Task: estimate the DFT (r2SCAN) result for RaTc2O8 in C2/m.
Answer: volume 17.1 A^3/atom